formula  symmetry  case  functional  calculated minimum direct band gap [eV]
GaBN2  P3m1  (0001) biaxial strain, ε = +2%  GW (G0W0@r2SCAN)  4.960
CdZn2Se3  P3m1  at 1.5 GPa  HISS  2.343